First-principles data

Formula	Space group	Case	Functional	Remark	Result
potassium antimonide (KSb)	P2₁/c, monoclinic	O incorporated on the Sb sublattice, Wyckoff position 4e at (0.32, 0.6, 0.29)	r2SCAN+rVV10 with HSE06 band edges	-	luminescence band width at room temperature for capture of an electron by the defect with charge 0 0.24 eV
barium strontium magnesium antimonide (Ba₂SrMg₂Sb₄)	C2/m, monoclinic	-	PET-OMAD-S (machine-learned potential)	-	lowest zone-center optical phonon frequency (negative if imaginary) 60.49 1/cm
rock-salt HfN	Fm-3m	-	optB88-vdW	-	density of electronic states g(E) within roughly 0.4 eV on either side of the Fermi level 0.303 states/eV per atom; highest Γ-point phonon frequency of the simulation cell 494.6 1/cm
TiVIr₂ intermetallic	P4/mmm, tetragonal	-	r2SCAN	-	abs. cross section per particle volume (small sphere in water, 400–700 nm) 7.8 μm²/μm³; abs. cross section per particle volume (small sphere in water, 700–1350 nm) 4.7 μm²/μm³
silver scandium hafnium oxide (AgScHfO₄)	Pnma, orthorhombic	-	r2SCAN	-	computed smallest direct gap 2.97 eV
amorphous N-Si (42.9 at.% Si, balance N)	-	Pd incorporated on the Si site, average over sites	HSE06	this method failed its lab check in oxides; a learned potential made the glass	U_eff = E(q+1) + E(q−1) − 2E(q) at q = -2 1.48 eV
Cu₂GaBSe₄	I4̄, tetragonal	holes	HSE06 + SOC	-	thermoelectric power (TEP) at room temperature with doping of 1e+18 per cubic centimetre 479 uV/K; thermoelectric power (TEP) at room temperature with doping of 1e+19 per cubic centimetre 289 uV/K; thermoelectric power (TEP) at room temperature with doping of 1e+20 per cubic centimetre 139 uV/K; thermoelectric power (TEP) at room temperature with doping of 1e+21 per cubic centimetre 55 uV/K
Ra₂CmO₄	Pbam, orthorhombic	-	r2SCAN	-	n-type DOS effective mass 3.6 m₀; effective density of states at the conduction band edge at room temperature 1.7e+20 cm⁻³; energy separation to the next conduction band of the same spin 0.09 eV; hole effective mass mh* 4.3 m₀; density-of-states mass md* for holes 8.2 m₀; valence band effective density of states Nv at room temperature 5.9e+20 cm⁻³